First-principles data

Crystal & Space group & System & Theory & Remark & Result & experiment \\
\hline
TiVP₂O₈ & P1 & - & r²SCAN+U & - & elastic constant (C44) 64.6 GPa; elastic constant (C55) 63.2 GPa; elastic constant (C66) 59.8 GPa; elastic constant (C14) -7.1 GPa; elastic constant (C15) -8.6 GPa; elastic constant (C16) -9.5 GPa & - \\
ZnPt₅Sc₆ & Immm & - & r²SCAN & - & resistivity times mean free path along worst axis 18.3 ×10⁻¹⁶ Ω m² & - \\
ZnS & P6₃mc & (0001) biaxial strain, ε = +2% & r²SCAN & - & static dielectric constant 8.9 & unstrained ZnS (sphalerite, F-43m): static permittivity 8 \\
Mg3SnS4 & P4/mmm & - & HSE06 & without LO-TO splitting & highest zone-center phonon frequency 319 cm-1 & - \\
RhTeCl & C2/m & holes & r²SCAN + spin-orbit coupling & The undoped crystal's own electrons and holes change the coefficient by 10 μV/K or more up to 10¹⁸ per cm³ at 600 K and up to 10¹⁹ at 900 K, and the second set's often at heavier doping and lower temperature too. Those values, of which some even have their sign reversed, hang on the gap, and on giving electrons and holes the same relaxation time. r2SCAN usually makes a gap too narrow. HSE06 gives these bands a gap of 1.63 eV & Seebeck coefficient at 900 K (doping 1e+18 per cm³) -136 μV/K; Seebeck coefficient at 900 K (doping 1e+19 per cm³) 456 μV/K; Seebeck coefficient at 900 K (doping 1e+20 per cm³) 364 μV/K; Seebeck coefficient at 900 K (doping 1e+21 per cm³) 173 μV/K & - \\
a-Al₂O₃ & - & substitutional iodine impurity at the oxygen site (IO), avg. over sites & HSE06 & this method failed its lab check; a learned potential made the glass; the carrier often lies away from the defect & transition level above valence band (+1/0) 5.13 eV; transition level below conduction band (+1/0) 0.34 eV; transition level above valence band (0/-1) 4.35 eV; transition level below conduction band (0/-1) 1.11 eV; transition level above valence band (+1/-1) 4.74 eV; transition level below conduction band (+1/-1) 0.72 eV & - \\
InPtRh₂ & P4/mmm & neutral antisite rhodium on the indium sublattice (RhIn), 32 atoms/cell & GGA-PBEsol & - & density of states within about 0.4 eV of the Fermi level 0.977 states/eV per atom & - \\
CaMnCoAs2 & Cm & - & r²SCAN & - & Neel temperature 498 K; mean field temperature 782 K; Curie Weiss temperature -307 K; magnon bandwidth 179 meV; fastest magnon speed 43 km/s & - \\